First-principles data

Zr2AsSe6 in C2/m by r2SCAN+rVV10 -> density of electronic states at εF 0.44 per eV per atom
SrLa3Mg4 in Pmmm, No. 47 by r2SCAN -> Vzz(Sr) 2.68 ×10²¹ V/m², asymmetry parameter of the electric field gradient at Sr 0.20, absolute value of eQV_zz/h at the strontium nucleus 19.7 MHz, position of the highest-frequency peak in the strontium NQR spectrum 3.28 MHz
Al2CS in I-42d, S vacancy, in the growth that favours it most by r2SCAN with HSE06 band edges (remark: further charges may be stable) -> formation energy with the Fermi level at midgap 1.69 eV
BiPt2Te3 in P-3m1, No. 164 by r2SCAN+rVV10 -> imaginary part of the interband dielectric function at 3 eV 12, imaginary part of the interband dielectric function at 5 eV 6.2
Sc6AuBi2 in P-62m, No. 189 by r2SCAN -> worst-axis resistivity scaling figure of merit ρ0 × λ 64.3 ×10⁻¹⁶ Ω m², transport spin polarization Pt 53 %
chalcopyrite silver aluminum selenide in I-42d, No. 122, uniaxial strain ∥ [100]: +2%, transverse dimensions constant by r2SCAN -> lowest optical phonon frequency at Γ (imaginary shown as negative) 29.67 cm^-1, mean high-frequency relative permittivity 6.079, long-wavelength refractive index n∞ averaged over polarisation directions 2.466 [measured: unstrained AgAlSe2 (chalcopyrite, I-42d): refractive index = 2.47]
molybdenum(III) oxide in P4/mbm, No. 127 by r2SCAN+rVV10 -> E_form -1.79 eV per atom
FeGe/GaN(0001) interface by r2SCAN with HSE06 band edges (remark: this method failed its lab check) -> electron Schottky barrier 1.07 eV, hole Schottky barrier 2.09 eV
Sb2O(SO4)(TeO3) in P-1, No. 2, holes by r2SCAN + SOC -> thermopower at 600 K for a doping level of 1e+18 cm⁻³ 683 μV K⁻¹, thermopower at 600 K for a doping level of 1e+19 cm⁻³ 485 μV K⁻¹, thermopower at 600 K for a doping level of 1e+20 cm⁻³ 290 μV K⁻¹, thermopower at 600 K for a doping level of 1e+21 cm⁻³ 119 μV K⁻¹
InN in F-43m, Mg on In's site by r2SCAN with HSE06 band edges -> E(0/1-) - E_VBM 0.15 eV, E_CBM - E(0/1-) 0.32 eV [measured: InN (P63mc): defect level above the valence band = 61 meV (for Mg, acceptor, approximate, low temperature, partially carrier-compensated layers, photoluminescence), defect level above the valence band = 0.06 eV (for Mg, acceptor)]
LaVSn3 in P63/mmc by r2SCAN -> volume 25.0 A^3/atom
Ba2Al2O5 in Imma, No. 74, electrons by r2SCAN + SOC -> peak thermoelectric power factor per relaxation time at 300 K 2.8 ×10¹⁰ W/(m K² s), peak thermoelectric power factor per relaxation time at 600 K 7.5 ×10¹⁰ W/(m K² s), peak thermoelectric power factor per relaxation time at 900 K 13 ×10¹⁰ W/(m K² s)